First-principles data

Ag2AuAl in P4/nmm by r²SCAN => average Ag Bader charge -0.09 e, average Au Bader charge -1.60 e, average Al Bader charge 1.78 e
NbMo2Te6 in C2/m by r2SCAN+rVV10 => average Nb Bader charge 1.27 e, average Mo Bader charge 0.68 e, average Te Bader charge -0.44 e